Simulation summary

Calculations on CrPd₅Bi (P4/mmm) with DFT (r2SCAN) yield a shortest Cr–Pd distance of 2.76 Å, a d_NN(Pd–Pd) of 2.76 Å and a shortest Pd–Bi distance of 2.77 Å.